Compound, Space group, Method, Result
In3Al3S2Se4, "Cm, No. 8", SevenNet-l3i5+D3(BJ) (machine-learned potential), cell volume 624.7 Å³; number of atoms in the cell 24
Bi3SbTe3, "R3m, No. 160", r²SCAN+rVV10, "volume of the unit cell (hexagonal axes, Z = 3) 714.4 Å³"
La8RhIr3Au4, "R-3m, No. 166", r2SCAN, unit cell volume (hexagonal axes) 1340 Å³; number of formula units Z 3
La3P2Te, "Immm, No. 71", LDA, cell volume V (Z = 2) 339.6 Å³
TiMnSb, Pnma, PET-OMat-S (machine-learned potential), cell volume (12 atoms) 209.9 Å³; volume per atom 17.49 Å³
C5H10N2NiO8, "P-1, No. 2", r²SCAN+rVV10, conventional cell volume 471.6 Å³; number of formula units Z 2
CsKPbBr4, "I4mm, No. 107", r²SCAN+rVV10, unit-cell volume (14 atoms) 587.4 Å³
HfSe, P-6m2, r2SCAN, cell volume 38.66 Å³; number of atoms in the cell 2